First-principles data

According to DFT (r2SCAN), Hf2CSi (space group Imm2) has a unit cell volume of 116.2 Å³, a number of atoms in the cell of 8 and a volume per atom of 14.52 Å³.

At the DFT (PBEsol) level, RuCoSi2 (space group P2_1) shows a unit cell volume (Z = 2) of 94.98 Å³.

According to DFT (r2SCAN), Si2GeO6 (space group C222) has a unit cell volume (18 atoms) of 261.4 Å³.

At the r2SCAN+D3(BJ)-ATM level, CsAgPo (space group P4/nmm) shows a unit cell volume (6 atoms) of 225.4 Å³.